DFT results

r²SCAN+rVV10 gives Ni2Sb2Te5 (C2/m) a unit-cell volume of 921.2 Å³ and a number of atoms in the cell of 36.